First-principles data

| Formula | Space group | Case | Method | Mean isomer shift against a source of ¹⁸⁹Ir [mm/s] |
|---|---|---|---|---|
| Os₈Y₃B₆ | Fmmm | 189Os Mössbauer effect | r2SCAN | -0.31 |